Computed values

NiPtTeO6 in P42nm by r2SCAN+U → elastic stiffness constant C11 244 GPa, elastic stiffness constant C12 214 GPa, elastic stiffness constant C13 140 GPa, elastic stiffness constant C33 467 GPa, elastic stiffness constant C44 101 GPa, elastic stiffness constant C66 201 GPa
Cd2GeSiAs4 in I-4 by r2SCAN+rVV10 → elastic stiffness constant C11 101 GPa, elastic stiffness constant C12 50.7 GPa, elastic stiffness constant C13 54.4 GPa, elastic stiffness constant C33 86.2 GPa, elastic stiffness constant C44 44.7 GPa, elastic stiffness constant C66 41.5 GPa
MgSn2F6 in P21/c by DFT (r2SCAN) → elastic stiffness constant C11 36.5 GPa, elastic stiffness constant C12 6.5 GPa, elastic stiffness constant C13 3.1 GPa, elastic stiffness constant C22 18.2 GPa, elastic stiffness constant C23 6.8 GPa, elastic stiffness constant C33 12.6 GPa
MgIn2GeO6 in R3 by DFT (r2SCAN) → elastic stiffness constant C11 326 GPa, elastic stiffness constant C12 143 GPa, elastic stiffness constant C13 86.8 GPa, elastic stiffness constant C33 236 GPa, elastic stiffness constant C44 80.2 GPa, elastic stiffness constant C14 13.2 GPa
BaCuSn2 in Cmcm by DFT (r2SCAN) → elastic stiffness constant C11 65.1 GPa, elastic stiffness constant C12 34.6 GPa, elastic stiffness constant C13 33.3 GPa, elastic stiffness constant C22 84.5 GPa, elastic stiffness constant C23 42.7 GPa, elastic stiffness constant C33 91.0 GPa
Co2ZnB in C2/m by DFT (r2SCAN) → elastic stiffness constant C44 82.4 GPa, elastic stiffness constant C55 90.1 GPa, elastic stiffness constant C66 142 GPa, elastic stiffness constant C15 24.2 GPa, elastic stiffness constant C25 -3.7 GPa, elastic stiffness constant C35 3.6 GPa
Mg2Sc3VS8 in R-3m by DFT (r2SCAN) → elastic stiffness constant C11 125 GPa, elastic stiffness constant C12 60.2 GPa, elastic stiffness constant C13 49.2 GPa, elastic stiffness constant C33 128 GPa, elastic stiffness constant C44 23.8 GPa, elastic stiffness constant C14 10.0 GPa
Mn2Zr3Se8 in C2/m by r2SCAN+rVV10 → elastic stiffness constant C44 21.0 GPa, elastic stiffness constant C55 25.0 GPa, elastic stiffness constant C66 22.9 GPa, elastic stiffness constant C15 6.9 GPa, elastic stiffness constant C25 -0.7 GPa, elastic stiffness constant C35 -1.0 GPa
TiNb4Mo3 in Pmmm by DFT (r2SCAN) → elastic stiffness constant C44 88.5 GPa, elastic stiffness constant C55 57.1 GPa, elastic stiffness constant C66 35.6 GPa
C9H14O2 in P21 by r2SCAN+rVV10 → elastic stiffness constant C44 9.8 GPa, elastic stiffness constant C55 7.4 GPa, elastic stiffness constant C66 6.8 GPa, elastic stiffness constant C15 -1.5 GPa, elastic stiffness constant C25 -2.1 GPa, elastic stiffness constant C35 -0.7 GPa
YMg2Zn in F-43m by DFT (r2SCAN) → elastic stiffness constant C11 79.0 GPa, elastic stiffness constant C12 38.1 GPa, elastic stiffness constant C44 45.4 GPa
C14H20Cl2N2Na2O7S2 in C2 by r2SCAN+rVV10 → elastic stiffness constant C44 8.2 GPa, elastic stiffness constant C55 13.3 GPa, elastic stiffness constant C66 6.8 GPa, elastic stiffness constant C15 0.9 GPa, elastic stiffness constant C25 -0.5 GPa, elastic stiffness constant C35 5.6 GPa
HfTi2P in Cmcm by DFT (r2SCAN) → elastic stiffness constant C44 83.2 GPa, elastic stiffness constant C55 101 GPa, elastic stiffness constant C66 98.3 GPa
C10H12O3N2 in P1 by r2SCAN+rVV10 → elastic stiffness constant C11 31.7 GPa, elastic stiffness constant C12 11.5 GPa, elastic stiffness constant C13 3.1 GPa, elastic stiffness constant C22 19.2 GPa, elastic stiffness constant C23 6.0 GPa, elastic stiffness constant C33 25.7 GPa
Ba3SrSi2 in Pmc21 by DFT (r2SCAN) → elastic stiffness constant C44 13.7 GPa, elastic stiffness constant C55 18.3 GPa, elastic stiffness constant C66 7.9 GPa
BaSr4Pd in C2/c by DFT (r2SCAN) → elastic stiffness constant C46 1.3 GPa
LaNi2 in I41/amd by DFT (r2SCAN) → elastic stiffness constant C11 123 GPa, elastic stiffness constant C12 59.7 GPa, elastic stiffness constant C13 82.2 GPa, elastic stiffness constant C33 144 GPa, elastic stiffness constant C44 18.5 GPa, elastic stiffness constant C66 21.5 GPa
AuSn4Te5 in I4/mmm by r2SCAN+rVV10 → elastic stiffness constant C11 81.9 GPa, elastic stiffness constant C12 49.6 GPa, elastic stiffness constant C13 20.4 GPa, elastic stiffness constant C33 119 GPa, elastic stiffness constant C44 11.8 GPa, elastic stiffness constant C66 58.4 GPa
Ba3Ga4 in Immm by DFT (r2SCAN) → elastic stiffness constant C11 69.0 GPa, elastic stiffness constant C13 12.9 GPa, elastic stiffness constant C22 54.2 GPa, elastic stiffness constant C23 24.9 GPa, elastic stiffness constant C33 33.8 GPa
MgZnO2 in I-42d by DFT (r2SCAN) → elastic stiffness constant C11 163 GPa, elastic stiffness constant C12 123 GPa, elastic stiffness constant C13 123 GPa, elastic stiffness constant C33 169 GPa, elastic stiffness constant C44 75.8 GPa, elastic stiffness constant C66 75.5 GPa
NiNb4C2S4 in P2/m by DFT (r2SCAN) → elastic stiffness constant C46 -15.5 GPa
Mg3ZrCu4 in R-3m by DFT (r2SCAN) → elastic stiffness constant C11 163 GPa, elastic stiffness constant C12 51.0 GPa, elastic stiffness constant C13 47.9 GPa, elastic stiffness constant C33 169 GPa, elastic stiffness constant C44 30.9 GPa, elastic stiffness constant C14 -19.1 GPa
Ti6RhIr in Cmmm by DFT (r2SCAN) → elastic stiffness constant C44 78.0 GPa, elastic stiffness constant C55 67.5 GPa, elastic stiffness constant C66 68.0 GPa
Sc3IrO6 in R-3 by DFT (r2SCAN) → elastic stiffness constant C15 -5.6 GPa